DFT results

We ran HSE06 on SrPbCu2Sb2 in #164 and found that its unit cell volume (6 atoms) is 153.6 Å³ and its volume per atom is 25.61 Å³.
We ran r2SCAN+rVV10 on CeHBrCl in P-6m2 and found that its unit-cell volume (8 atoms) is 185.8 Å³ and its volume per atom is 23.23 Å³.
When Ti2Ta5 in #139 is calculated with EAM (force field), the cell volume is 251.8 Å³ and the number of atoms in the cell is 14.
We ran r²SCAN on Sc2Pd3Si4 in #64 and found that its cell volume V is 559.1 Å³, its number of formula units Z is 4 and its volume per atom is 15.53 Å³.
We ran PBE on LiRhNiBi in #216 and found that its volume of the unit cell is 248.7 Å³ and its number of formula units Z is 4.
We ran LDA on Ti2CN in #166 and found that its unit-cell volume (hexagonal axes, Z = 3) is 112.8 Å³ and its volume per atom is 9.400 Å³.
We ran PBEsol on NaLi7O8 in Imm2 and found that its unit cell volume is 327.4 Å³ and its number of atoms in the cell is 32.
We ran r2SCAN+rVV10 on Ta2NbMoS8 in #25 and found that its unit-cell volume is 232.2 Å³ and its number of formula units Z is 1.
We ran PBE+D3(BJ) on bismuth monophosphide in #186 and found that its unit cell volume (4 atoms) is 122.4 Å³.
We ran r2SCAN+rVV10 on Zn3NiS5 in #4 and found that its cell volume (Z = 8) is 1313 Å³.
We ran PBE on Mo6OsAs in #200 and found that its unit cell volume (8 atoms) is 123.4 Å³.
We ran PBEsol on Hf2PdAu3 in #99 and found that its unit cell volume is 105.4 Å³ and its number of formula units Z is 1.
When LaCd2HgSi in #107 is calculated with PET-OMat-S (machine-learned potential), the volume of the conventional unit cell is 238.5 Å³ and the number of formula units Z is 2.
We ran r²SCAN on TiTcAl6 in Cmmm and found that its unit cell volume (Z = 2) is 238.2 Å³.
When HfTe3 in P21/m is calculated with HSE06+D3(BJ), the conventional cell volume (Z = 2) is 215.3 Å³.
We ran LDA on tellurium in #65 and found that its unit-cell volume is 62.83 Å³ and its number of atoms in the cell is 2.
When LiScS2 in #59 is calculated with r2SCAN+rVV10, the cell volume V is 142.5 Å³, the number of atoms in the cell is 8 and the volume per atom is 17.81 Å³.
We ran PBEsol on Mg2BeHg3Se3Te3 in #8 and found that its cell volume V is 682.3 Å³ and its number of atoms in the cell is 24.
When SrCrSn2F8 in #47 is calculated with r2SCAN+U, the unit cell volume (Z = 1) is 184.6 Å³ and the volume per atom is 15.38 Å³.
When Ta2MoTe6 in #12 is calculated with r2SCAN+D4, the conventional cell volume (Z = 2) is 492.5 Å³.
We ran PBE on Be10ZnCdO12 in #1 and found that its unit-cell volume is 194.6 Å³ and its number of formula units Z is 1.
We ran PBEsol on CuAg3In2 in P2/m (remark: doubtful: it relaxed to a cell whose proportions differ from the given one's by over 8%) and found that its cell volume V (6 atoms) is 104.4 Å³ and its volume per atom is 17.40 Å³.
When Rb2PtSe2 in Immm is calculated with vdW-DF-cx, the volume of the conventional unit cell (Z = 2) is 286.3 Å³.
We ran PET-OMat-S (machine-learned potential) on Pt3Ni in #123 and found that its unit cell volume (Z = 1) is 57.78 Å³.